| Formula | Symmetry | Method | Eg,dir − Eg (HSE06+SOC) [eV] | HSE06 energy gap without minus with spin-orbit interaction [eV] |
|---|---|---|---|---|
| Tl2TeS2 | Cmc21 | HSE06 with spin-orbit coupling | 0.30 | 0.11 |
| PbLa2S4 (lead lanthanum sulfide) | #122 | HSE06 with spin-orbit coupling | 0.27 | 0.25 |
| zinc-blende indium monoarsenide | - | HSE06 with spin-orbit coupling | 0.00 | 0.13 |
| CdInAsS | #160 | HSE06 with spin-orbit coupling | 0.00 | 0.13 |
| ZnSc2Se4 spinel | - | HSE06 with spin-orbit coupling | 0.00 | 0.16 |
| NaAuTe | Pnma | HSE06 with spin-orbit coupling | 0.10 | 0.22 |
| NiSiSe | #29 | HSE06 with spin-orbit coupling | 0.44 | 0.02 |
| Cd5Se4I2 | #115 | HSE06 with spin-orbit coupling | 0.00 | 0.22 |